First-principles data

ZrAuAl2 in Cmcm, orthorhombic / r²SCAN / states at the Fermi level per eV per atom of its element (Zr 4d): 1.35 / states at the Fermi level per eV per atom of its element (Au 5d): 0.15 / states at the Fermi level per eV per atom of its element (Al 3p): 0.26
Ca2RhC2 in P-3m1, trigonal / r²SCAN / states at the Fermi level per eV per atom of its element (Ca 3d): 0.41 / states at the Fermi level per eV per atom of its element (Rh 4d): 0.18 / states at the Fermi level per eV per atom of its element (C 2p): 0.16
La3Ga3Al2 in Cmcm, orthorhombic / r²SCAN / states at the Fermi level per eV per atom of its element (La 5d): 0.58 / states at the Fermi level per eV per atom of its element (La 4f): 0.063 / states at the Fermi level per eV per atom of its element (Ga 4s): 0.025 / states at the Fermi level per eV per atom of its element (Ga 4p): 0.26 / states at the Fermi level per eV per atom of its element (Al 3p): 0.11
Co2Ni3 in Fdd2, orthorhombic / r²SCAN / states at the Fermi level per eV per atom of its element (Co 3d): 1.00 / states at the Fermi level per eV per atom of its element (Ni 3d): 0.89
Hf3N2 in R-3c, rhombohedral / r²SCAN / states at the Fermi level per eV per atom of its element (Hf 5d): 0.40 / states at the Fermi level per eV per atom of its element (N 2p): 0.084
CaMn4Ge6 in I-42m, tetragonal / r²SCAN / states at the Fermi level per eV per atom of its element (Ca 3d): 0.17 / states at the Fermi level per eV per atom of its element (Mn 3d): 0.51 / states at the Fermi level per eV per atom of its element (Ge 4s): 0.022 / states at the Fermi level per eV per atom of its element (Ge 4p): 0.17
Er3Os4Ge13 in Pm-3n, cubic / r²SCAN / states at the Fermi level per eV per atom of its element (Er 5d): 0.28 / states at the Fermi level per eV per atom of its element (Os 5d): 0.43 / states at the Fermi level per eV per atom of its element (Ge 4s): 0.027 / states at the Fermi level per eV per atom of its element (Ge 4p): 0.25
NbAu3 in P4/mmm, tetragonal / r²SCAN / states at the Fermi level per eV per atom of its element (Nb 4d): 1.20 / states at the Fermi level per eV per atom of its element (Au 5d): 0.12
Pt3Cu12Au in P4/mmm, tetragonal / r²SCAN / states at the Fermi level per eV per atom of its element (Pt 5d): 0.22 / states at the Fermi level per eV per atom of its element (Cu 3d): 0.13 / states at the Fermi level per eV per atom of its element (Au 5d): 0.048
ZrNbAu in P4/nmm / r²SCAN / states at the Fermi level per eV per atom of its element (Zr 4d): 0.90 / states at the Fermi level per eV per atom of its element (Nb 4d): 0.96 / states at the Fermi level per eV per atom of its element (Au 5d): 0.077
MgHfNi2 in P4/mmm / r²SCAN / states at the Fermi level per eV per atom of its element (Hf 5d): 0.65 / states at the Fermi level per eV per atom of its element (Ni 3d): 0.50
Cu2NiAl in Pmmn, orthorhombic / r²SCAN / states at the Fermi level per eV per atom of its element (Cu 3d): 0.10 / states at the Fermi level per eV per atom of its element (Ni 3d): 0.53 / states at the Fermi level per eV per atom of its element (Al 3p): 0.37
BaRh2BiSb in P21/m, monoclinic / r²SCAN / states at the Fermi level per eV per atom of its element (Ba 5d): 0.42 / states at the Fermi level per eV per atom of its element (Rh 4d): 0.69 / states at the Fermi level per eV per atom of its element (Bi 6s): 0.039 / states at the Fermi level per eV per atom of its element (Bi 6p): 0.42 / states at the Fermi level per eV per atom of its element (Sb 5s): 0.041 / states at the Fermi level per eV per atom of its element (Sb 5p): 0.49
La3Zn4Ge4 in Immm, orthorhombic / r²SCAN / states at the Fermi level per eV per atom of its element (La 5d): 0.73 / states at the Fermi level per eV per atom of its element (La 4f): 0.070 / states at the Fermi level per eV per atom of its element (Zn 3d): 0.010 / states at the Fermi level per eV per atom of its element (Ge 4s): 0.012 / states at the Fermi level per eV per atom of its element (Ge 4p): 0.14
Na2MnV2S6 in C2/m, monoclinic / r²SCAN / states at the Fermi level per eV per atom of its element (Mn 3d): 0.018 / states at the Fermi level per eV per atom of its element (V 3d): 0.88 / states at the Fermi level per eV per atom of its element (S 3p): 0.12
Mn2Pd5Pt5 in C2/m / r²SCAN / states at the Fermi level per eV per atom of its element (Mn 3d): 0.21 / states at the Fermi level per eV per atom of its element (Pd 4d): 0.78 / states at the Fermi level per eV per atom of its element (Pt 5d): 0.92